formula; space group; method; remark; heat of formation [eV atom⁻¹]
BaAl3Si; I4mm, #107; r²SCAN; -; -0.28
Ca2La4CoNi3; Cm, #8; vdW-DF-cx; doubtful: it includes the strain energy of another functional's geometry; -0.09
CaPd2As2; P4/mmm, #123; r²SCAN; -; -0.77
CaIr3; P3m1; r²SCAN; -; -0.37
Li8SnGeO8; Amm2, #38; r²SCAN; -; -2.13
La3Mg2Ag; P4/mmm, #123; r²SCAN; -; -0.17
Mg4PdCu; I422, #97; GGA-PBEsol; -; -0.31
Cu3AgZn; C2/c; PET-OMat-S (machine-learned potential); -; 0.01
RbKPbBr4; I4mm, #107; r2SCAN+rVV10; -; -1.51
Bi2O(SeO3)Se; C2/m, #12; r2SCAN+rVV10; -; -0.94
BaSr23Ni24O72; Cm, #8; r2SCAN+U; -; -1.87
Mn2Au4Ni3; C2/m, #12; r²SCAN; -; -0.11